Calculated properties

Calculations on VCu (Pmma) with r2SCAN yield a conventional cell volume of 49.20 Å³ and a number of atoms in the cell of 4. With EAM (force field), we obtain for NiAgCu2 (I4/mmm) a conventional cell volume (Z = 2) of 106.5 Å³. With r2SCAN+D3(BJ)-ATM, we obtain for hexagonal BaZnCu (#187) a conventional cell volume of 77.48 Å³, a number of formula units Z of 1 and a volume per atom of 25.83 Å³. With r2SCAN, we obtain for tetragonal LaAg2Al2 (#139) a conventional cell volume (Z = 2) of 215.1 Å³. Calculations on orthorhombic Ca2Cu2Ga (#71) with LDA yield a conventional cell volume (Z = 2) of 190.8 Å³. Calculations on monoclinic arsenic nitride (AsN) (#12) with r2SCAN+rVV10 yield a conventional cell volume (8 atoms) of 185.8 Å³ and a volume per atom of 23.22 Å³. With r2SCAN+rVV10, we obtain for ZrIrGa2 (Cmcm) a conventional cell volume (16 atoms) of 263.2 Å³ and a volume per atom of 16.45 Å³. Calculations on orthorhombic In2AlN3 (#36) with r2SCAN+rVV10 yield a conventional cell volume (24 atoms) of 325.4 Å³. With r2SCAN, we obtain for cubic NeCaF2 (#225) a conventional cell volume of 184.2 Å³, a number of atoms in the cell of 16 and a volume per atom of 11.51 Å³. With MACE-MPA-0 (machine-learned potential), we obtain for orthorhombic ScInN2 (#25) a conventional cell volume of 146.5 Å³ and a number of formula units Z of 3. With r2SCAN+D3(BJ), we obtain for delta-Pd2Al3 a conventional cell volume of 78.30 Å³ and a number of atoms in the cell of 5. Calculations on tetragonal Y2Ni3TlGe4 (#115) with PBEsol yield a conventional cell volume (10 atoms) of 170.5 Å³ and a volume per atom of 17.05 Å³. Calculations on HfMo3Se8 (P3m1) with HSE06+D3 yield a conventional cell volume (Z = 1) of 237.1 Å³. Calculations on tetragonal CuAl2Se4 (#121) with PET-OMat-S (machine-learned potential) yield a conventional cell volume of 334.8 Å³ and a number of atoms in the cell of 14. With r2SCAN, we obtain for monoclinic CdCrO3(SO4) (#4) a conventional cell volume of 314.6 Å³ and a number of atoms in the cell of 20. With BLYP, we obtain for B2Al4AsSb5 (P3m1) a conventional cell volume of 318.0 Å³ and a number of atoms in the cell of 12. With r2SCAN+SOC, we obtain for orthorhombic ZrIrSi (#62) a conventional cell volume (12 atoms) of 192.3 Å³. With PBEsol, we obtain for orthorhombic Fe3CoB4 (#44) a conventional cell volume of 124.0 Å³ and a number of formula units Z of 2. With PET-OMat-S (machine-learned potential), we obtain for NbMoN2Br2 (P-6m2) a conventional cell volume of 99.00 Å³ and a number of atoms in the cell of 6. With r2SCAN, we obtain for trigonal Rh3Si2 (#164) a conventional cell volume of 68.90 Å³ and a number of formula units Z of 1. Calculations on Ta8Rh (I4/mmm) with HSE12s yield a conventional cell volume of 313.7 Å³ and a number of atoms in the cell of 18. With r2SCAN+rVV10, we obtain for monoclinic BaTbAgS3 (#12) a conventional cell volume (24 atoms) of 587.8 Å³. With CHGNet 0.3.0 (machine-learned potential), we obtain for orthorhombic MgSn2O3 (#36) a conventional cell volume (Z = 4) of 422.1 Å³ and a volume per atom of 17.59 Å³. With PET-OMAD-S+D3(BJ) (machine-learned potential), we obtain for calomel (mercurous chloride) a conventional cell volume of 201.1 Å³ and a number of atoms in the cell of 8.